Computed values

- film of rhombohedral Bi3Se4(0001) on cubic C(111): r2SCAN+rVV10 minimum atom–atom distance between film and substrate 1.97 Å
- tetragonal Y3Pd5Cu2 (P4/mbm): DFT-r2SCAN ΔE_f -0.71 eV atom⁻¹
- rhombohedral Li3AgCl4 (R3m), biaxially strained by +2% in the (0001) plane: DFT-HSE06 calculated lowest direct band-gap energy E_dir 4.209 eV
- monoclinic Mg3Au7 (C2/m): DFT-r2SCAN average Bader charge of Mg 1.64 e, average Bader charge of Au -0.70 e
- monoclinic Ga2Al3As5 (Cm), neutral Ga antisite on the As site (Ga_As) (site 2 of 5), 30 atoms/cell: DFT-HSE06 calculated largest energy gap near the Fermi level 1.299 eV, calculated electronic gap between occupied and empty levels 0.000 eV
- monoclinic LiSmP4O12 (C2/c): DFT-r2SCAN hole effective mass m_h* at 4° from the (100) normal 25 m₀, m* of holes at 4° from the c-axis 27 m₀, effective mass of holes in the b direction 48 m₀
- monoclinic Ti4CN (P2_1/c): r2SCAN+rVV10 shear modulus 129 GPa, elastic modulus 322 GPa
- orthorhombic BeSiP2 (Pmn2_1): DFT-PBEsol volume 16.5 A^3/atom
- Ba2AuGe3 (Fmmm): DFT-r2SCAN occupation n_5p per Ba atom 6.0, band center ε_5p − E_F of occupied Ba states -13.85 eV, occupation n_5d per Au atom 9.7, band center ε_5d − E_F of occupied Au states -4.99 eV, occupation n_4s per Ge atom 1.5, band center ε_4s − E_F of occupied Ge states -8.66 eV
- monoclinic Au4InGaBi2 (P2/m): DFT-r2SCAN shortest Au–Ga bond length 2.65 Å, shortest Au–In bond length 2.79 Å, shortest Au–Bi bond length 2.94 Å
- tetragonal FeSn4 (I4/mmm): DFT-r2SCAN density of states at the Fermi level with spin-orbit coupling 0.40 per eV per atom
- tetragonal ScPt6Sn (P4/mmm): DFT-r2SCAN (remark: metallic, and in good metals electrons carry most of the heat) B/G ratio 2.79, v_l 4.33 km/s, speed of sound (transverse waves) 2.13 km/s, average elastic wave velocity v_m 2.40 km/s, Debye temperature 283 K, theoretical minimum κ_L 0.75 W/mK
- orthorhombic CuPdO2 (Pmmm): DFT-r2SCAN ΔE_f -0.66 eV atom⁻¹
- monoclinic C7H4BClF3KO (P2_1/c): r2SCAN+rVV10 EFG V_zz (K) 1.73 ×10²¹ V/m², η_Q(K) 0.96, size of the K NMR quadrupolar coupling C_Q 2.53 MHz, highest pure quadrupole resonance frequency of potassium 1.44 MHz, EFG V_zz (B) -1.69 ×10²¹ V/m², η_Q(B) 0.09
- tetragonal HfPtPd2 (I4/mmm): DFT-r2SCAN volume 16.0 A^3/atom
- monoclinic Mg2HfZr (P2_1/m): DFT-r2SCAN size of the Zr NMR quadrupolar coupling C_Q 28.9 MHz, highest pure quadrupole resonance frequency of zirconium 8.47 MHz